Simulation summary

At the HSE06 + spin-orbit coupling level, orthorhombic HgZnSe2 (space group Pna21, orthorhombic) shows a S_undoped(600 K) with DOS scattering of -801 uV/K and a S_undoped(900 K) with DOS scattering of -528 uV/K. At the r2SCAN level, tetragonal Pd6PtCu (space group P4/mmm, tetragonal) shows a volume magnetization μ_0M of 0.22 T and a Fermi-level spin polarization of -48 %. According to HSE06, tetragonal Ti4Mn (space group I4/m, tetragonal) (lattice fixed to that of Ti4Mo) has a calculated band gap of 0.0 eV. At the PBEsol + spin-orbit coupling level, Ir shows an electrical resistivity at 300 K of 5 uOhm cm. In the lab, it shows a resistivity of 5.3 μΩ cm (298 K, near room temperature). According to r2SCAN shifted to the HSE06 gap, α-Al2S3 has a long-wavelength index of refraction of 2.17, a high-frequency dielectric constant of 4.72, an index of refraction n for 589 nm light of 2.24, a birefringence in the long-wavelength limit of 0.040, a Δn at 589 nm of 0.044 and a constringence of 25. At the r2SCAN+rVV10 level, a-ZTO (Zn:Sn = 57:43) (remark: a learned potential made the glass) shows a mass density ρ_m of 6.21 g/cm^3. According to r2SCAN+rVV10, tetragonal CuGa3As2Te2 (space group P-4m2, tetragonal) has a Bader volume averaged over Cu sites of 16.3 Å³, a Bader volume averaged over Ga sites of 17.3 Å³, a Bader volume averaged over As sites of 29.3 Å³ and a Bader volume averaged over Te sites of 35.1 Å³. At the r2SCAN level, TiNb4Rh5 (space group P4/mmm) shows an interband imaginary permittivity ε″ at 3 eV of 21 and an interband imaginary permittivity ε″ at 5 eV of 15.